[r²SCAN] Co2YSiAs (space group Fmm2): volume of the unit cell (Z = 4) = 301.4 Å³
[MACE-MPA-0 (machine-learned potential)] Sc4SrBaO8 (space group P1): unit cell volume = 259.7 Å³, number of formula units Z = 1, volume per atom = 18.55 Å³
[GGA-PBEsol] InSiO3 (space group P-31m): unit cell volume = 133.5 Å³, number of atoms in the cell = 10
[PET-OMAD-S (machine-learned potential)] Pt2ZrSi2 (space group I4/mmm): unit cell volume (Z = 2) = 157.1 Å³
[r²SCAN] Na4Se3S (space group P3m1): unit cell volume = 195.5 Å³, number of formula units Z = 1
[MACE-MPA-0 (machine-learned potential)] ZnCd2O3 (space group P-3m1): volume of the conventional unit cell = 74.36 Å³, number of atoms in the cell = 6
[r²SCAN] Rb2PdH4 (space group P42/mnm): unit cell volume (14 atoms) = 295.0 Å³
[r²SCAN] Ca2SrGeN (space group P4/mmm): unit-cell volume = 119.1 Å³, number of formula units Z = 1